Computed values

Q: What does r2SCAN with spin-orbit coupling give for zincblende BeTe?
A: The valley splitting at the valence band maximum (r2SCAN) is 0.000 meV.